{"compound": "tetragonal Ir2MnTi3", "space_group": "P4/mmm, #123", "method": "DFT-r2SCAN", "interband contribution to ε2 at 0.5 eV": 41, "interband contribution to ε2 at 0.75 eV": 24, "interband contribution to ε2 at 1 eV": 19, "interband contribution to ε2 at 1.25 eV": 23, "interband contribution to ε2 at 1.5 eV": 28, "interband contribution to ε2 at 2 eV": 33}
{"compound": "tetragonal Ag4Mg5", "space_group": "I4/mmm, #139", "method": "DFT-r2SCAN", "interband contribution to ε2 at 0.5 eV": 86, "interband contribution to ε2 at 0.75 eV": 26, "interband contribution to ε2 at 1 eV": 13, "interband contribution to ε2 at 1.25 eV": 11, "interband contribution to ε2 at 1.5 eV": 13, "interband contribution to ε2 at 2 eV": 18}
{"compound": "tetragonal Au2ZrMg", "space_group": "P4/mmm, #123", "method": "DFT-r2SCAN", "interband contribution to ε2 at 3 eV": 8.3, "interband contribution to ε2 at 5 eV": 7.5}
{"compound": "orthorhombic FrHPo", "space_group": "Amm2, #38", "method": "r2SCAN+rVV10", "interband contribution to ε2 at 0.5 eV": 0.01, "interband contribution to ε2 at 0.75 eV": 0.01, "interband contribution to ε2 at 1 eV": 0.06, "interband contribution to ε2 at 1.25 eV": 0.09, "interband contribution to ε2 at 1.5 eV": 0.17, "interband contribution to ε2 at 2 eV": 0.08}
{"compound": "orthorhombic CuSi3P4", "space_group": "Fmm2, #42", "method": "DFT-r2SCAN", "interband contribution to ε2 at 0.5 eV": 11, "interband contribution to ε2 at 0.75 eV": 7.0, "interband contribution to ε2 at 1 eV": 4.4, "interband contribution to ε2 at 1.25 eV": 3.1, "interband contribution to ε2 at 1.5 eV": 2.8, "interband contribution to ε2 at 2 eV": 2.8}
{"compound": "trigonal Bi3Au8Ba", "space_group": "P3m1, #156", "method": "DFT-r2SCAN", "interband contribution to ε2 at 0.5 eV": 53, "interband contribution to ε2 at 0.75 eV": 56, "interband contribution to ε2 at 1 eV": 55, "interband contribution to ε2 at 1.25 eV": 42, "interband contribution to ε2 at 1.5 eV": 37, "interband contribution to ε2 at 2 eV": 25}
{"compound": "tetragonal AlRu4Sc5", "space_group": "P4/mmm, #123", "method": "DFT-r2SCAN", "interband contribution to ε2 at 3 eV": 15, "interband contribution to ε2 at 5 eV": 11}
{"compound": "orthorhombic Pt2La3Ca", "space_group": "Pmc2_1, #26", "method": "DFT-r2SCAN", "interband contribution to ε2 at 0.5 eV": 86, "interband contribution to ε2 at 0.75 eV": 50, "interband contribution to ε2 at 1 eV": 29, "interband contribution to ε2 at 1.25 eV": 22, "interband contribution to ε2 at 1.5 eV": 21, "interband contribution to ε2 at 2 eV": 14}
{"compound": "orthorhombic SnGaMgSc", "space_group": "Pmmm, #47", "method": "DFT-r2SCAN", "interband contribution to ε2 at 0.5 eV": 58, "interband contribution to ε2 at 0.75 eV": 28, "interband contribution to ε2 at 1 eV": 22, "interband contribution to ε2 at 1.25 eV": 23, "interband contribution to ε2 at 1.5 eV": 31, "interband contribution to ε2 at 2 eV": 24}
{"compound": "rhombohedral Hf2CP", "space_group": "R-3m, #166", "method": "DFT-r2SCAN", "interband contribution to ε2 at 0.5 eV": 5.4, "interband contribution to ε2 at 0.75 eV": 7.2, "interband contribution to ε2 at 1 eV": 8.6, "interband contribution to ε2 at 1.25 eV": 7.3, "interband contribution to ε2 at 1.5 eV": 6.6, "interband contribution to ε2 at 2 eV": 11}
{"compound": "orthorhombic Tl4TeSe2", "space_group": "Cmcm, #63", "method": "r2SCAN+rVV10", "interband contribution to ε2 at 3 eV": 9.8, "interband contribution to ε2 at 5 eV": 8.0}
{"compound": "Y2Mg7", "space_group": "Cmcm", "method": "DFT-r2SCAN", "interband contribution to ε2 at 0.5 eV": 111, "interband contribution to ε2 at 0.75 eV": 75, "interband contribution to ε2 at 1 eV": 47, "interband contribution to ε2 at 1.25 eV": 36, "interband contribution to ε2 at 1.5 eV": 25, "interband contribution to ε2 at 2 eV": 15}
{"compound": "BaMgSb2", "space_group": "P4/nmm", "method": "r2SCAN+rVV10", "interband contribution to ε2 at 0.5 eV": 6.2, "interband contribution to ε2 at 0.75 eV": 7.7, "interband contribution to ε2 at 1 eV": 2.3, "interband contribution to ε2 at 1.25 eV": 2.0, "interband contribution to ε2 at 1.5 eV": 1.7, "interband contribution to ε2 at 2 eV": 2.4}
{"compound": "tetragonal CoTa4P", "space_group": "P4/mcc, #124", "method": "DFT-r2SCAN", "interband contribution to ε2 at 0.5 eV": 74, "interband contribution to ε2 at 0.75 eV": 47, "interband contribution to ε2 at 1 eV": 38, "interband contribution to ε2 at 1.25 eV": 33, "interband contribution to ε2 at 1.5 eV": 31, "interband contribution to ε2 at 2 eV": 29}
{"compound": "UNi2In", "space_group": "Fm-3m", "method": "DFT-r2SCAN", "interband contribution to ε2 at 3 eV": 9.2, "interband contribution to ε2 at 5 eV": 11}
{"compound": "orthorhombic OsTaZr", "space_group": "Imma, #74", "method": "DFT-r2SCAN", "interband contribution to ε2 at 3 eV": 18, "interband contribution to ε2 at 5 eV": 13}
{"compound": "tetragonal PdNbZrHf", "space_group": "P4mm, #99", "method": "DFT-r2SCAN", "interband contribution to ε2 at 0.5 eV": 71, "interband contribution to ε2 at 0.75 eV": 66, "interband contribution to ε2 at 1 eV": 50, "interband contribution to ε2 at 1.25 eV": 36, "interband contribution to ε2 at 1.5 eV": 28, "interband contribution to ε2 at 2 eV": 22}
{"compound": "monoclinic IrMg3La", "space_group": "P2_1/m, #11", "method": "DFT-r2SCAN", "interband contribution to ε2 at 0.5 eV": 73, "interband contribution to ε2 at 0.75 eV": 52, "interband contribution to ε2 at 1 eV": 47, "interband contribution to ε2 at 1.25 eV": 36, "interband contribution to ε2 at 1.5 eV": 25, "interband contribution to ε2 at 2 eV": 18}
{"compound": "hexagonal Bi3OTe3", "space_group": "P6_3/m, #176", "method": "r2SCAN+rVV10", "interband contribution to ε2 at 3 eV": 23, "interband contribution to ε2 at 5 eV": 2.7}
{"compound": "orthorhombic Sc3CBi", "space_group": "Cmcm, #63", "method": "DFT-r2SCAN", "interband contribution to ε2 at 3 eV": 13, "interband contribution to ε2 at 5 eV": 9.7}
{"compound": "tetragonal ZnCu2Pt5Y2", "space_group": "P4/mbm, #127", "method": "DFT-r2SCAN", "interband contribution to ε2 at 3 eV": 12, "interband contribution to ε2 at 5 eV": 6.9}
{"compound": "rhombohedral GaMgGe", "space_group": "R-3m, #166", "method": "DFT-r2SCAN", "interband contribution to ε2 at 0.5 eV": 7.7, "interband contribution to ε2 at 0.75 eV": 19, "interband contribution to ε2 at 1 eV": 25, "interband contribution to ε2 at 1.25 eV": 49, "interband contribution to ε2 at 1.5 eV": 38, "interband contribution to ε2 at 2 eV": 30}
{"compound": "tetragonal AgNi3Sr2Sb4", "space_group": "P-4m2, #115", "method": "DFT-r2SCAN", "interband contribution to ε2 at 0.5 eV": 59, "interband contribution to ε2 at 0.75 eV": 44, "interband contribution to ε2 at 1 eV": 26, "interband contribution to ε2 at 1.25 eV": 16, "interband contribution to ε2 at 1.5 eV": 12, "interband contribution to ε2 at 2 eV": 6.3}
{"compound": "monoclinic Ga2In2Mg7", "space_group": "C2/m, #12", "method": "DFT-r2SCAN", "interband contribution to ε2 at 0.5 eV": 154, "interband contribution to ε2 at 0.75 eV": 112, "interband contribution to ε2 at 1 eV": 90, "interband contribution to ε2 at 1.25 eV": 62, "interband contribution to ε2 at 1.5 eV": 41, "interband contribution to ε2 at 2 eV": 22}
{"compound": "trigonal AgCuPt", "space_group": "P3m1, #156", "method": "DFT-r2SCAN", "interband contribution to ε2 at 3 eV": 9.3, "interband contribution to ε2 at 5 eV": 5.2}
{"compound": "orthorhombic Zn3PdBa", "space_group": "Cmcm, #63", "method": "DFT-r2SCAN", "interband contribution to ε2 at 3 eV": 8.7, "interband contribution to ε2 at 5 eV": 4.7}
{"compound": "CuPd4Se8", "space_group": "F-43m", "method": "DFT-r2SCAN", "interband contribution to ε2 at 3 eV": 11, "interband contribution to ε2 at 5 eV": 3.6}
{"compound": "rhombohedral Al3Pt4Zr", "space_group": "R-3m, #166", "method": "DFT-r2SCAN", "interband contribution to ε2 at 0.5 eV": 51, "interband contribution to ε2 at 0.75 eV": 43, "interband contribution to ε2 at 1 eV": 44, "interband contribution to ε2 at 1.25 eV": 41, "interband contribution to ε2 at 1.5 eV": 30, "interband contribution to ε2 at 2 eV": 17}
{"compound": "orthorhombic IrZrMg", "space_group": "Pnma, #62", "method": "DFT-r2SCAN", "interband contribution to ε2 at 3 eV": 14, "interband contribution to ε2 at 5 eV": 12}
{"compound": "tetragonal GaPt2SrGe", "space_group": "P4/nmm, #129", "method": "DFT-r2SCAN", "interband contribution to ε2 at 3 eV": 6.9, "interband contribution to ε2 at 5 eV": 4.6}
{"compound": "Ag2Ga3Al4", "space_group": "C2/m", "method": "DFT-r2SCAN", "interband contribution to ε2 at 3 eV": 11, "interband contribution to ε2 at 5 eV": 2.2}
{"compound": "rhombohedral La2SiTe", "space_group": "R-3m, #166", "method": "r2SCAN+rVV10", "interband contribution to ε2 at 0.5 eV": 18, "interband contribution to ε2 at 0.75 eV": 14, "interband contribution to ε2 at 1 eV": 13, "interband contribution to ε2 at 1.25 eV": 13, "interband contribution to ε2 at 1.5 eV": 11, "interband contribution to ε2 at 2 eV": 6.7}